First-principles data

With r2SCAN+rVV10, we obtain for C₂₄H₂₄MnN₆O₁₀ (space group P1̄, no. 2) an other spins edge below the valence band top of 1.88 eV and an other spins edge above the conduction band bottom of 0.10 eV.
Calculations on AuNpP₂O₈ (space group P1̄, no. 2) with r2SCAN+U yield an other spins edge below the valence band top of 0.04 eV and an other spins edge above the conduction band bottom of 0.84 eV.
Calculations on CrAlF₅ (space group Immm, no. 71) with r2SCAN+U yield an other spins edge below the valence band top of 4.69 eV and an other spins edge above the conduction band bottom of 1.59 eV.
Calculations on Na2MnCl6 (space group R-3) with r2SCAN+U+rVV10 yield an other spins edge below the valence band top of 0.12 eV and an other spins edge above the conduction band bottom of 1.88 eV.
With r2SCAN+U, we obtain for KCaPuF6 (space group P-31c) an other spins edge below the valence band top of 4.35 eV and an other spins edge above the conduction band bottom of 0.79 eV.
Calculations on Cr2O5 (space group P212121) with r2SCAN+U yield an other spins edge below the valence band top of 1.06 eV and an other spins edge above the conduction band bottom of 1.10 eV.
With r2SCAN+U, we obtain for Cr₂MnNa₂O₆ (space group C2/m, no. 12) an other spins edge below the valence band top of 0.05 eV and an other spins edge above the conduction band bottom of 0.86 eV.
With r2SCAN+U+rVV10, we obtain for V₃OF₁₁ (space group P1, no. 1) an other spins edge below the valence band top of 0.23 eV and an other spins edge above the conduction band bottom of 0.09 eV.
Calculations on Rb3LaCe2S6 (space group C2/m) with r2SCAN+rVV10 yield an other spins edge below the valence band top of 2.07 eV and an other spins edge above the conduction band bottom of 0.10 eV.
With r2SCAN+U, we obtain for RbPu4O12 (space group P-1) an other spins edge below the valence band top of 0.82 eV and an other spins edge above the conduction band bottom of 0.08 eV.
Calculations on Pu₂URb₃Te₆ (space group C2/m, no. 12) with r2SCAN+rVV10 yield an other spins edge below the valence band top of 1.23 eV and an other spins edge above the conduction band bottom of 1.00 eV.
Calculations on Al₃Ca₆Si₈N₁₈ (space group P1, no. 1) with DFT-r2SCAN yield an other spins edge below the valence band top of 0.07 eV and an other spins edge above the conduction band bottom of 3.09 eV.
With r2SCAN+U, we obtain for Cr₂NiGeO₆ (space group R3, no. 146) an other spins edge below the valence band top of 0.60 eV and an other spins edge above the conduction band bottom of 0.78 eV.
Calculations on VTaInO₆ (space group C2/c, no. 15) with r2SCAN+U yield an other spins edge below the valence band top of 1.31 eV and an other spins edge above the conduction band bottom of 0.62 eV.
With DFT-r2SCAN, we obtain for Y3RuO6 (space group R-3) an other spins edge below the valence band top of 0.32 eV and an other spins edge above the conduction band bottom of 1.58 eV.
With DFT-r2SCAN, we obtain for elpasolite YbKCs₂F₆ an other spins edge below the valence band top of 0.96 eV and an other spins edge above the conduction band bottom of 4.07 eV.